CeYSe2 (R-3m, no. 166) was studied in r²SCAN+rVV10, where its ΔEf equals -2.10 eV/atom. Within r²SCAN+rVV10 with HSE06 band edges, the Im-3m Cr (110)/Fd-3m MgSc2S4 (110) interface (remark: this method failed a lab check: a barrier's change between two metals on one substrate) is found to have a Schottky barrier to the conduction band of 0.184 eV and a Schottky barrier to the valence band of 2.42 eV. SrCa12Ag6 (Im-3, no. 204) was studied in r2SCAN meta-GGA, where its modulus of rigidity equals 7.7 GPa, its Young's modulus equals 20.7 GPa, its Poisson's ratio equals 0.35, its ρ_calc equals 3.12 g/cm³, its bulk modulus equals 22.8 GPa and its universal anisotropic index equals 0.43. P-type carriers in BaLaCuO3 (Cmcm, no. 63) was studied in r²SCAN+SOC, where its S at carrier concentration 1e+18 cm⁻³ and T = 300 K equals 756 uV/K, its S at carrier concentration 1e+19 cm⁻³ and T = 300 K equals 558 uV/K, its S at carrier concentration 1e+20 cm⁻³ and T = 300 K equals 360 uV/K and its S at carrier concentration 1e+21 cm⁻³ and T = 300 K equals 165 uV/K. Within r²SCAN+rVV10, AuInS2 (Ibam) is found to have a band-gap shift per unit pressure of -149 meV/GPa, a calculated ∂Eg/∂(ln V) of 3.99 eV, a calculated logarithmic volume derivative of the minimum direct bandgap of 3.64 eV and a bulk modulus of 26.8 GPa. Within r²SCAN with HSE06 band edges, Se_Al in defect chalcopyrite HgAl2Se4 (2b (0, 0, 0.5)) (remark: further charges may be stable) is found to have a N_unpaired (q = +1) of 0.00, a N_unpaired (q = 0) of 1 and a N_unpaired (q = -1) of 0.00. Within r²SCAN+rVV10, Fr2TlYI6 (Fm-3m, no. 225) is found to have a main component Vzz of the EFG tensor at Fr of 0.00 ×10²¹ V/m², a main component Vzz of the EFG tensor at Tl of 0.00 ×10²¹ V/m², a main component Vzz of the EFG tensor at Y of 0.00 ×10²¹ V/m², a main component Vzz of the EFG tensor at I of 16.1 ×10²¹ V/m², an electric field gradient asymmetry η at the iodine nucleus of 0.00 and a size of the I NMR quadrupolar coupling CQ of 268 MHz. ZrAg2Zn (P4mm) was studied in r2SCAN meta-GGA, where its D(EF) equals 0.71 per eV per atom.